DFT results

Calculations on the (10-11) surface plane of 2H-calcium digermanide with r2SCAN meta-GGA yield a specific surface energy of 0.85 J/m². With r2SCAN meta-GGA, we obtain for NiAlON in P4/nmm, tetragonal an imaginary part of the interband dielectric function at 0.5 eV of 23, an imaginary part of the interband dielectric function at 0.75 eV of 10, an imaginary part of the interband dielectric function at 1 eV of 5.5, an imaginary part of the interband dielectric function at 1.25 eV of 3.5, an imaginary part of the interband dielectric function at 1.5 eV of 3.4 and an imaginary part of the interband dielectric function at 2 eV of 8.5. Calculations on RhTeBr in C2/m, monoclinic with rev-vdW-DF2 (remark: doubtful) yield an electron effective mass of 0.35 m_0. Calculations on NaCa2BiO in P4/mmm, tetragonal with WC yield a formation enthalpy of -1.70 eV per atom. Calculations on RbNdW2O8 in C2/c, monoclinic (at 300 kelvin) with r2SCAN meta-GGA yield a phononic part of the thermal conductivity of 2.8 W/m-K, an isotope-pure lattice thermal conductivity (LTC) of 2.8 W/m-K, a lattice thermal conductivity at a grain size of 100 nm of 2.2 W/m-K, a thermal diffusivity of the lattice of 1.3 mm²/s, an isochoric heat capacity per unit volume of 2.24 MJ/(m³ K) and a heat-capacity-weighted anharmonic linewidth (% of frequency) of 1.8. Calculations on C4H5N3O5 in P-1, triclinic ((001) plane strained biaxially by -3.6%) with HSE06+D3(BJ) yield a calculated lowest direct band-gap energy E_dir of 3.886 eV. With r2SCAN meta-GGA, we obtain for Zr2GeTe in P6_3/mmc, hexagonal a ρ_calc of 7.00 g/cm3, a formation energy ΔEcp relative to the most competing phases of -22 meV per atom, an atomization energy per atom of 5.40 eV per atom and a DOS at the Fermi level of 0.29 per eV per atom. Calculations on Si on As's site in AgZnAsO4 in I-4 (in equilibrium with the phases into which the crystal would decompose) with r2SCAN with HSE06 band edges (remark: further charges may be stable) yield a formation energy in the 0 charge state with the Fermi level at the valence band maximum of 1.61 eV and a formation energy in the -1 charge state with the Fermi level at the valence band maximum of 3.04 eV. With DFT-LDA, we obtain for In3BP3Sb in P3m1, trigonal a D(E) averaged from about 0.2 eV below to about 0.2 eV above EF of 0.193 states/eV per atom. With r2SCAN meta-GGA, we obtain for NaSc5N5 in P4/mmm, tetragonal a ρ_calc of 3.72 g/cm3, a formation energy ΔEcp relative to the most competing phases of 136 meV per atom, an atomization energy per atom of 5.94 eV per atom and a DOS at the Fermi level of 0.13 per eV per atom. Calculations on CuBC4N4 (copper(I) tetracyanoborate) in P-43m, cubic ((111) plane strained biaxially by -2.4%) with HISS yield a calculated bandgap energy of 5.44 eV. With r2SCAN+rVV10 shifted to the HSE06 gap, we obtain for Li2Ba2SbAs in P-6m2 a calculated onset energy in excess of the band gap Eg of 0.18 eV, an absorption threshold for vertical transitions at α = 10 μm⁻¹ of 2.09 eV, an absorption coefficient at 589 nm from direct transitions of 11 per μm and an ideal solar cell efficiency for a 0.5 μm thick absorber with direct absorption only of 26.6 %.